Calculated properties

According to r2SCAN, zirconium dioxide (P4/n) has a cell volume V of 328.5 Å³ and a number of formula units Z of 10. At the r2SCAN level, TiPd2Pt (Cmcm) shows a cell volume V of 237.8 Å³ and a number of atoms in the cell of 16. According to r2SCAN+rVV10, Bi2O2(SO3) (Pc) has a cell volume V of 491.8 Å³ and a number of atoms in the cell of 32. At the optB88-vdW level, SnCN2 (R-3m) shows a cell volume V (hexagonal axes) of 201.8 Å³ and a number of formula units Z of 3. According to MACE-MPA-0 (machine-learned potential), Ir2PtCuAl4 (C222) has a cell volume V (16 atoms) of 223.6 Å³ and a volume per atom of 13.98 Å³. According to PET-MAD-S 1.6 (machine-learned potential), Ca6SnSiNF (F-43m) has a cell volume V (Z = 4) of 903.4 Å³. According to MACE-MPA-0 (machine-learned potential), Sc5Ag4Al (P4/mmm) has a cell volume V (10 atoms) of 202.0 Å³. At the r2SCAN level, cesium hydrogen sulfide (P4/nmm) shows a cell volume V of 160.9 Å³ and a number of atoms in the cell of 6. At the PBEsol level, Na2CuSnCl6 (R3) shows a cell volume V (hexagonal axes) of 704.3 Å³ and a number of formula units Z of 3. At the PBEsol level, tetragonal LaC2 (I4/mmm) shows a cell volume V of 98.81 Å³ and a number of formula units Z of 2. According to PBE, Sr2ZrTiO6 (I4/m) has a cell volume V (20 atoms) of 263.3 Å³. At the SevenNet-0+D3(BJ) (machine-learned potential) level, CdZnPt2F12 (P-1) shows a cell volume V (16 atoms) of 213.3 Å³ and a volume per atom of 13.33 Å³. At the r2SCAN level, RbNa2SbO4 (I-42m) shows a cell volume V of 271.2 Å³ and a number of atoms in the cell of 16. According to CHGNet 0.3.0 (machine-learned potential), rock-salt ZrC (Fm-3m) has a cell volume V (8 atoms) of 105.2 Å³. At the PET-OMat-S (machine-learned potential) level, Zr3SeS (Cmcm) shows a cell volume V of 413.5 Å³ and a number of atoms in the cell of 20. According to r2SCAN, SrRu2Ga2C (P4/mmm) has a cell volume V of 96.96 Å³, a number of atoms in the cell of 6 and a volume per atom of 16.16 Å³. According to PET-OMat-S+D3(BJ) (machine-learned potential), Ga2Al2P3As (Cmm2) has a cell volume V (16 atoms) of 333.3 Å³. At the r2SCAN+U level, K2VF5 (P4/mmm) shows a cell volume V (8 atoms) of 137.5 Å³ and a volume per atom of 17.19 Å³. According to r2SCAN+SOC, Nb9Fe2Ru (C2/m) has a cell volume V of 389.3 Å³ and a number of formula units Z of 2. At the PBEsol level, In6P4SbAs (C222) shows a cell volume V (24 atoms) of 653.7 Å³. According to PBEsol, K4Bi3 (Cmcm) has a cell volume V (Z = 4) of 1170 Å³. At the revTPSS level, Cs2CdGe3S8 (P2_12_12_1) shows a cell volume V (Z = 4) of 1751 Å³. According to rev-vdW-DF2, trimanganese silicide (Pm-3n) has a cell volume V of 86.38 Å³, a number of atoms in the cell of 8 and a volume per atom of 10.80 Å³. At the PET-OMat-S (machine-learned potential) level, Fe2Pd2Ni3 (C2/m) shows a cell volume V of 168.1 Å³, a number of atoms in the cell of 14 and a volume per atom of 12.01 Å³.